Calculated properties

According to r2SCAN+rVV10, Na2LaScTe4 [P2/m] has a me* of 0.69 mₑ.

At the r2SCAN+D3(BJ) level, BiSb3S4Te2 [Cm] (-2% uniaxial strain parallel to [010]) shows a frequency of the lowest Γ-point optical mode (negative values denote imaginary frequencies) of 41.68 cm-1.

According to HSE, a random alloy of WS1.256O0.744 [R3m] has a calculated energy band gap of 1.8 eV.

According to HSE, LiTaSe3 [C2] has a calculated direct band gap of 1.16 eV, a calculated Eg (with SOC) of 1.00 eV and a calculated lowest direct bandgap including spin-orbit interaction of 1.03 eV.

At the SevenNet-l3i5 (machine-learned potential) level, BaAgTeF [P4/nmm] (using the EuAgTeF cell parameters) shows a bulk modulus B0 of 68 GPa.

At the r2SCAN+rVV10 level, Ag(001) bonded to LiF(001) (rock salt type) shows an interfacial spacing d of 2.86 angstrom.

According to HSE, C10H11N3OS [P-1] has a calculated direct band gap of 3.69 eV and a calculated Eg (with SOC) of 3.65 eV.

According to HSE06+SOC, In0.25Ga0.75As/GaAs0.875P0.125 on GaAs(001) has a CBO (GaAs0.875P0.125 relative to In0.25Ga0.75As) of 0.303 eV, a VBO (In0.25Ga0.75As relative to GaAs0.875P0.125) of 0.148 eV, a calculated Eg(In0.25Ga0.75As) of 0.950 eV and a calculated Eg(GaAs0.875P0.125) of 1.40 eV.

At the r²SCAN level, TiNb2V2B6 [Cmmm] shows a 2p orbital population per B atom (occupied states) of 2.6 and a centroid of the occupied B 2p PDOS (EF = 0) of -4.68 eV.

According to r²SCAN, a (110) slab of AgHfO(PO4) [C2/c] (outermost layer Ag (out of AgP), subsurface O, P (out of AgP) and O, from the bulk band edges) has a surface EA of 2.9 eV.

According to r²SCAN, Ni3PS [P2_1/m] has a σ_abs/V for a small spherical nanoparticle in water at λ = 400–700 nm of 26 μm²/μm³ and a σ_abs/V for a small spherical nanoparticle in water at λ = 700–1350 nm of 7.0 μm²/μm³.

According to r²SCAN, CuAg2Zn6 [Cmmm] has a real part of the dielectric constant at a wavelength of 633 nm of -17 and a dielectric loss factor ε″ at 633 nm wavelength of 15.

At the r²SCAN level, HfZr6Nb [Amm2] shows a (ρλ)_max (worst transport axis) of 29.6 ×10⁻¹⁶ Ω m².

According to rev-vdW-DF2, a sheet of GeSbSe [C2/m] (2 ML) has an energy of cleavage of 0.4 J m-2.

According to r²SCAN, Ba3Ga2N4 [Pnna] has an avg. on-site spring constant k of Ba of 90 N/m, an avg. on-site spring constant k of Ga of 245 N/m and an avg. on-site spring constant k of N of 149 N/m.

According to rev-vdW-DF2, C5H8O3S2 [P2_1/c] (pressurized to 1 GPa) has a calculated energy band gap of 2.9 eV.